- LuZrCo2 (Fm-3m): r2SCAN meta-GGA net magnetic moment 1.30 μB/formula unit
- Ba3YWAs5 (C2/c): r2SCAN meta-GGA net magnetic moment 0.00 μB/formula unit
- CdCoSnSe₄ (I4̄): r²SCAN0 (remark: not the ground state) net magnetic moment 3.00 μB/formula unit
- Li₄Co₃Ti₃O₇(TeO₆)(TeO₃) (Cm): r²SCAN+U net magnetic moment 0.00 μB/formula unit